Calculations on W₃ZrSi₅ (Cm) with SevenNet-l3i5 (machine-learned potential) yield a cell volume V of 271.6 Å³ and a number of formula units Z of 2.
Calculations on RbGeH3 (P21/m) with PET-OMat-S+D3(BJ) (machine-learned potential) yield a cell volume V of 182.2 Å³, a number of formula units Z of 2 and a volume per atom of 18.22 Å³.
With r²SCAN, we obtain for MoPt4 (R-3m) a cell volume V (hexagonal axes) of 229.2 Å³, a number of atoms in the cell of 15 and a volume per atom of 15.28 Å³.
With r²SCAN, we obtain for TiPdGeSi (Pmn2₁) a cell volume V of 121.2 Å³ and a number of atoms in the cell of 8.
Calculations on BaCu5Si3 (Cmcm) with r²SCAN yield a cell volume V of 576.7 Å³ and a number of formula units Z of 4.
With r²SCAN, we obtain for Zr5Sb3P (P63/mcm) a cell volume V (18 atoms) of 378.0 Å³.
Calculations on Mn2OsAl3 (P4/mmm) with GGA-PBEsol yield a cell volume V of 77.45 Å³, a number of atoms in the cell of 6 and a volume per atom of 12.91 Å³.
With r²SCAN, we obtain for Sc₆CO₂N₃ (C2/m) a cell volume V of 274.8 Å³ and a number of atoms in the cell of 24.